DFT results

With r²SCAN+rVV10, we obtain for the (001) surface plane of C12H12HoNaO12 in C2221, no. 20 (outermost layer 2 H (out of CH2), subsurface O, O, O, C (out of CH2) and H) (remark: 4f levels left out) a filled surface-state position with respect to the VB maximum of 0.11 eV and an average surface stress (fxx + fyy)/2 (positive in tension) of -0.1 N/m.
With r²SCAN+rVV10, we obtain for CaF2(110) on top of SiGe(110), lattice match 2 a work of separation W_sep of 0.613 J m-2, a minimum distance across the interface d_min of 1.68 Å and an interface dipole barrier of -2.10 eV.
Calculations on sodium cadmium sulfate (Na2Cd(SO4)2) in C2/c, no. 15 with r²SCAN yield a vibrational frequency with the highest IR intensity of 1103 1/cm, an integrated molar absorption coefficient of the strongest IR band of 1718 km/mol, a total intensity of the IR-active modes of 6543 km/mol and a largest ωLO among the polar modes of 1215 1/cm.
With PBE0-1/3, we obtain for orthorhombic antimony selenide in Pnma, no. 62 a computed band-gap energy of 2.42 eV. As measured, it has a band gap of 1.2 eV (orthorhombic).
With r²SCAN+rVV10, we obtain for amorphous Zr67Hf25Si8 oxide (remark: a learned potential made the glass) an isochoric specific heat capacity from harmonic phonons at 500 K of 0.473 kJ/(kg K) and an isochoric specific heat capacity from harmonic phonons at 600 K of 0.490 kJ/(kg K).
With r²SCAN+rVV10 and r²SCAN, we obtain for magnesium zinc selenide (MgZnSe2) in I-42d, no. 122 (remark: signs depend on the cell's orientation) a piezoelectric matrix element d14 (strain-charge form) of 4.8 pC/N and a piezoelectric matrix element d36 (strain-charge form) of 5.8 pC/N.
With M06-SX, we obtain for strontium lead tin oxide (Sr3PbSn2O9) in P-3m1, no. 164 a computed band-gap energy of 2.63 eV.
With HSE06 + SOC, we obtain for the Ga0.4375In0.5625As/Al0.625Ga0.375As0.4375Sb0.5625 interface, coherently strained to (001)-oriented In0.375Al0.625As a conduction band offset Ec(Al0.625Ga0.375As0.4375Sb0.5625) − Ec(In0.5625Ga0.4375As) of 0.965 eV, a valence band offset Ev(In0.5625Ga0.4375As) − Ev(Al0.625Ga0.375As0.4375Sb0.5625) of -0.215 eV, a computed energy gap of Ga0.4375In0.5625As of 0.625 eV and a computed energy gap of Al0.625Ga0.375As0.4375Sb0.5625 of 1.38 eV.